First-principles data

r2SCAN+U run on pseudobrookite CoTi₂O₅, gap: HSE06, wavelength: 589, thickness: 500 finished: calculated Kane energy E_P of the lowest direct interband transition = 0.00 eV